Computed values

| crystal | space group | method | result |
|---|---|---|---|
| Cs2SrMg2S4 | C2/m | PBEsol+D3(BJ) | volume of the conventional unit cell (18 atoms) 493.6 Å³ |
| rock-salt LaO | Fm-3m | r2SCAN | volume of the conventional unit cell (8 atoms) 136.5 Å³ |
| CaB2O4 | C2 | r²SCAN+rVV10 | volume of the conventional unit cell (14 atoms) 150.5 Å³ |
| chalcopyrite BeSiAs2 | - | r²SCAN+rVV10 | volume of the conventional unit cell 301.0 Å³; number of atoms in the cell 16; volume per atom 18.81 Å³ |
| LiHCO3 | Cc | HSE06 | volume of the conventional unit cell 231.4 Å³; number of formula units Z 4; volume per atom 9.640 Å³ |
| HfNiGe | P4/nmm | r2SCAN | volume of the conventional unit cell (Z = 2) 91.92 Å³; volume per atom 15.32 Å³ |
| Zn2ThSe4 | Cccm | r2SCAN | volume of the conventional unit cell (28 atoms) 674.0 Å³; volume per atom 24.07 Å³ |
| Ge2Sn4SiC | Amm2 | PET-MAD-S 1.6 (machine-learned potential) | volume of the conventional unit cell (Z = 2) 400.0 Å³; volume per atom 25.00 Å³ |
| V3Co5 | Cmmm | PET-OMat-S (machine-learned potential) | volume of the conventional unit cell 180.9 Å³; number of formula units Z 2 |
| Cs2TlYF6 | Fm-3m | r2SCAN | volume of the conventional unit cell 897.2 Å³; number of atoms in the cell 40; volume per atom 22.43 Å³ |
| cubic perovskite BaSnO3 | - | rigid-ion Morse (force field) | volume of the conventional unit cell 70.21 Å³; number of atoms in the cell 5 |
| CuAu-ordered Al0.5Ga0.5As | - | PBE | volume of the conventional unit cell (4 atoms) 95.16 Å³ |